## Zr10IrSb5 (space group I422)
DFT-r2SCAN results
imaginary dielectric function ε2 (interband only) at 3 eV: 11
imaginary dielectric function ε2 (interband only) at 5 eV: 11

## Sc₄TaN₅ (space group Immm, #71)
DFT-r2SCAN results
imaginary dielectric function ε2 (interband only) at 3 eV: 2.2
imaginary dielectric function ε2 (interband only) at 5 eV: 6.5

## La₂Mg₂Ru (space group I4/mmm, #139)
DFT-r2SCAN results
imaginary dielectric function ε2 (interband only) at 0.5 eV: 65
imaginary dielectric function ε2 (interband only) at 0.75 eV: 48
imaginary dielectric function ε2 (interband only) at 1 eV: 38
imaginary dielectric function ε2 (interband only) at 1.25 eV: 28
imaginary dielectric function ε2 (interband only) at 1.5 eV: 27
imaginary dielectric function ε2 (interband only) at 2 eV: 21

## La₄Ir₃Ga₁₆ (space group P4/mmm, #123)
DFT-r2SCAN results
imaginary dielectric function ε2 (interband only) at 3 eV: 18
imaginary dielectric function ε2 (interband only) at 5 eV: 11

## BaYB₁₂ (space group P4/mmm, #123)
DFT-r2SCAN results
imaginary dielectric function ε2 (interband only) at 3 eV: 4.8
imaginary dielectric function ε2 (interband only) at 5 eV: 8.6

## SrLaTe₂ (space group R3̄m, #166)
r2SCAN+rVV10 results
imaginary dielectric function ε2 (interband only) at 3 eV: 2.9
imaginary dielectric function ε2 (interband only) at 5 eV: 7.5

## Au4InGaSn2 (space group Imma)
DFT-r2SCAN results
imaginary dielectric function ε2 (interband only) at 3 eV: 5.0
imaginary dielectric function ε2 (interband only) at 5 eV: 3.4

## Zr₂Cu₂Ag (space group P4/mbm, #127)
DFT-r2SCAN results
imaginary dielectric function ε2 (interband only) at 0.5 eV: 69
imaginary dielectric function ε2 (interband only) at 0.75 eV: 29
imaginary dielectric function ε2 (interband only) at 1 eV: 24
imaginary dielectric function ε2 (interband only) at 1.25 eV: 19
imaginary dielectric function ε2 (interband only) at 1.5 eV: 20
imaginary dielectric function ε2 (interband only) at 2 eV: 16

## SrYZn₄ (space group P6/mmm, #191)
DFT-r2SCAN results
imaginary dielectric function ε2 (interband only) at 0.5 eV: 27
imaginary dielectric function ε2 (interband only) at 0.75 eV: 31
imaginary dielectric function ε2 (interband only) at 1 eV: 27
imaginary dielectric function ε2 (interband only) at 1.25 eV: 20
imaginary dielectric function ε2 (interband only) at 1.5 eV: 23
imaginary dielectric function ε2 (interband only) at 2 eV: 12

## ScZr₅C₆ (space group C2/m, #12)
DFT-r2SCAN results
imaginary dielectric function ε2 (interband only) at 0.5 eV: 27
imaginary dielectric function ε2 (interband only) at 0.75 eV: 29
imaginary dielectric function ε2 (interband only) at 1 eV: 27
imaginary dielectric function ε2 (interband only) at 1.25 eV: 24
imaginary dielectric function ε2 (interband only) at 1.5 eV: 17
imaginary dielectric function ε2 (interband only) at 2 eV: 13

## La₄Sn₅Ge₂ (space group P2/m, #10)
DFT-r2SCAN results
imaginary dielectric function ε2 (interband only) at 3 eV: 13
imaginary dielectric function ε2 (interband only) at 5 eV: 7.7

## RuAl₆ (space group Cmcm, #63)
DFT-r2SCAN results
imaginary dielectric function ε2 (interband only) at 0.5 eV: 65
imaginary dielectric function ε2 (interband only) at 0.75 eV: 41
imaginary dielectric function ε2 (interband only) at 1 eV: 34
imaginary dielectric function ε2 (interband only) at 1.25 eV: 34
imaginary dielectric function ε2 (interband only) at 1.5 eV: 32
imaginary dielectric function ε2 (interband only) at 2 eV: 34

## Y₂Rh₅GaB₂ (space group P4/mbm, #127)
DFT-r2SCAN results
imaginary dielectric function ε2 (interband only) at 0.5 eV: 41
imaginary dielectric function ε2 (interband only) at 0.75 eV: 46
imaginary dielectric function ε2 (interband only) at 1 eV: 29
imaginary dielectric function ε2 (interband only) at 1.25 eV: 21
imaginary dielectric function ε2 (interband only) at 1.5 eV: 19
imaginary dielectric function ε2 (interband only) at 2 eV: 18

## Rh2ZrAl (space group I4/mmm)
DFT-r2SCAN results
imaginary dielectric function ε2 (interband only) at 3 eV: 15
imaginary dielectric function ε2 (interband only) at 5 eV: 13

## MnCoGe (space group P6̄2m, #189)
DFT-r2SCAN results
imaginary dielectric function ε2 (interband only) at 3 eV: 18
imaginary dielectric function ε2 (interband only) at 5 eV: 11

## EuNbO₃ (space group Imma, #74)
DFT-r2SCAN results
imaginary dielectric function ε2 (interband only) at 0.5 eV: 2.4
imaginary dielectric function ε2 (interband only) at 0.75 eV: 7.2
imaginary dielectric function ε2 (interband only) at 1 eV: 11
imaginary dielectric function ε2 (interband only) at 1.25 eV: 5.4
imaginary dielectric function ε2 (interband only) at 1.5 eV: 3.8
imaginary dielectric function ε2 (interband only) at 2 eV: 2.5

## Sr₃Rh₄Zn₄ (space group I4̄3m, #217)
DFT-r2SCAN results
imaginary dielectric function ε2 (interband only) at 0.5 eV: 21
imaginary dielectric function ε2 (interband only) at 0.75 eV: 29
imaginary dielectric function ε2 (interband only) at 1 eV: 61
imaginary dielectric function ε2 (interband only) at 1.25 eV: 60
imaginary dielectric function ε2 (interband only) at 1.5 eV: 34
imaginary dielectric function ε2 (interband only) at 2 eV: 16

## MgNb₄Pt₅ (space group P4/mmm, #123)
DFT-r2SCAN results
imaginary dielectric function ε2 (interband only) at 3 eV: 16
imaginary dielectric function ε2 (interband only) at 5 eV: 12

## Nb₃ZnC₂ (space group P6₃/mmc, #194)
DFT-r2SCAN results
imaginary dielectric function ε2 (interband only) at 0.5 eV: 29
imaginary dielectric function ε2 (interband only) at 0.75 eV: 39
imaginary dielectric function ε2 (interband only) at 1 eV: 38
imaginary dielectric function ε2 (interband only) at 1.25 eV: 36
imaginary dielectric function ε2 (interband only) at 1.5 eV: 38
imaginary dielectric function ε2 (interband only) at 2 eV: 28

## Ag₅AuGa₂ (space group Immm, #71)
DFT-r2SCAN results
imaginary dielectric function ε2 (interband only) at 0.5 eV: 62
imaginary dielectric function ε2 (interband only) at 0.75 eV: 39
imaginary dielectric function ε2 (interband only) at 1 eV: 29
imaginary dielectric function ε2 (interband only) at 1.25 eV: 24
imaginary dielectric function ε2 (interband only) at 1.5 eV: 19
imaginary dielectric function ε2 (interband only) at 2 eV: 15

## KAu (space group Pm-3m)
DFT-r2SCAN results
imaginary dielectric function ε2 (interband only) at 0.5 eV: 0.00
imaginary dielectric function ε2 (interband only) at 0.75 eV: 0.00
imaginary dielectric function ε2 (interband only) at 1 eV: 0.00
imaginary dielectric function ε2 (interband only) at 1.25 eV: 0.00
imaginary dielectric function ε2 (interband only) at 1.5 eV: 0.00
imaginary dielectric function ε2 (interband only) at 2 eV: 1.5

## PuOs2Si2 (space group I4/mmm)
DFT-r2SCAN results
imaginary dielectric function ε2 (interband only) at 3 eV: 13
imaginary dielectric function ε2 (interband only) at 5 eV: 9.3

## CeTiGe (space group I4/mmm)
DFT-r2SCAN results
imaginary dielectric function ε2 (interband only) at 3 eV: 13
imaginary dielectric function ε2 (interband only) at 5 eV: 9.0

## Mn2NiAuN (space group P4/mmm)
DFT-r2SCAN results
imaginary dielectric function ε2 (interband only) at 0.5 eV: 34
imaginary dielectric function ε2 (interband only) at 0.75 eV: 27
imaginary dielectric function ε2 (interband only) at 1 eV: 19
imaginary dielectric function ε2 (interband only) at 1.25 eV: 20
imaginary dielectric function ε2 (interband only) at 1.5 eV: 23
imaginary dielectric function ε2 (interband only) at 2 eV: 16